[DFT-r2SCAN] TbPtIn in P-62m: real permittivity ε′ at 633 nm = 4.2, imaginary part of the relative permittivity at 633 nm = 18
[DFT-r2SCAN] TaNiSi in Pnma, orthorhombic: reaction exothermicity with solid nickel = 0.38 eV per Ni atom, mass of Ni taken up in step 1 relative to initial sample mass = 26.9 %
[r2SCAN+U] Cs3UI2Cl6 in C2/m, monoclinic: me* along a = 35 mₑ
[r2SCAN+rVV10] Cs2TmLuS4 in P-3m1, trigonal: Lu–S nearest-neighbor distance = 2.71 Å, Tm–S nearest-neighbor distance = 2.72 Å, Cs–S nearest-neighbor distance = 3.43 Å
[r2SCAN+U] Mg3Fe2O5 in P-1, triclinic: net magnetic moment μ = 0.00 μB per atom
[r2SCAN with HSE06's shift] 35.1In2O3-64.9SnO2 glass (mol%) (remark: a learned potential made the glass): real part of the refractive index at 633 nm = 2.116
[DFT-r2SCAN] ordered Mg0.2Cd0.8Cu(121) in P4/m, tetragonal: γ_surf = 1.02 J m-2
[DFT-r2SCAN] ordered Sr0.75Ca0.25Ir2 in R3m, rhombohedral: average QTAIM charge of Sr = 1.33 e, average QTAIM charge of Ca = 1.39 e, average QTAIM charge of Ir = -0.67 e